Within HISS, trigonal SrAg₂Te₂ (P3̄m1) (remark: without LO-TO splitting) is found to have a top optical phonon of 128 cm⁻¹.

hexagonal Ru₄RhPt (P6̄m2) was studied in PET-MAD-S 1.6 (machine-learned potential) (remark: without LO-TO splitting), where its top optical phonon equals 259 cm⁻¹.

Within vdW-DF3-opt2, NaCl-type indium(II) selenide (biaxially strained by +2.25% in the (001) plane) is found to have a lowest optical phonon at the zone centre (negative if imaginary) of 62.31 cm⁻¹.

Within r²SCAN, tetragonal HfTiCoIn (P4mm) (remark: metallic, and in good metals electrons carry most of the heat) is found to have a bulk over shear modulus of 2.45, a longitudinal sound speed of 4.47 km/s, a transverse sound speed of 2.30 km/s, a mean sound speed of 2.58 km/s, a Debye temperature of 296 K and a minimum lattice thermal conductivity of 0.75 W/(m K).

Within r²SCAN, the (111) surface of cubic Laves phase EuRh₂ (top layer half a plane of Rh, then Eu) is found to have a surface energy of 1.52 J/m².

tetragonal Ba₄AuZn (P4/mmm) was studied in HSE, where its elastic constant C33 equals 26.31 GPa, its elastic constant C44 equals 7.68 GPa, its Poisson's ratio (Hill average) equals 0.241, its longitudinal speed of sound in a polycrystal equals 2.365 km/s, its transverse speed of sound in a polycrystal equals 1.381 km/s and its elastic Debye temperature equals 129.5 K.

tetragonal LaCrMnC₂ (I4̄m2) was studied in r²SCAN, where its magnetisation equals 0.21 T and its spin polarisation at Fermi level equals 12 %.

orthorhombic H₂HgNCl (Pmma) (uniaxial strain ∥ [010]: +1%, transverse dimensions constant) was studied in r²SCAN+D3(BJ), where its lowest optical phonon at the zone centre (negative if imaginary) equals 44.52 cm⁻¹.

Rb2PbU3O12 (R-3m) was studied in r²SCAN, where its field gradient Vzz (Rb) equals 0.50 ×10²¹ V/m², its field gradient's asymmetry (Rb) equals 0.00, its quadrupole coupling size (Rb) equals 1.63 MHz, its highest NQR line (Rb) equals 0.815 MHz, its field gradient Vzz (Pb) equals 2.34 ×10²¹ V/m² and its field gradient's asymmetry (Pb) equals 0.00.

Within r²SCAN, orthorhombic WCoRu (Imm2) is found to have an energy of formation of 0.14 eV per atom.

amorphous C59H41 at 1.718 g/cm³ was studied in r²SCAN+rVV10 (remark: a learned potential made the glass; this method failed its lab check; its conductivities tend to be low), where its Allen-Feldman thermal conductivity (100 K) equals 0.369 W/(m K), its Allen-Feldman thermal conductivity (150 K) equals 0.563 W/(m K), its Allen-Feldman thermal conductivity (200 K) equals 0.725 W/(m K), its Allen-Feldman thermal conductivity (250 K) equals 0.859 W/(m K), its Allen-Feldman thermal conductivity (400 K) equals 1.14 W/(m K) and its Allen-Feldman thermal conductivity (500 K) equals 1.25 W/(m K).

Within HSE06 + spin-orbit coupling, In0.5625Ga0.4375As/In0.1875Al0.8125As0.5Sb0.5 on In0.625Al0.375As(001) is found to have an electron barrier from the first layer into the second of 1.05 eV, a hole barrier from the first layer into the second of -0.0298 eV, a theoretical first layer's gap of 0.540 eV and a theoretical second layer's gap of 1.56 eV.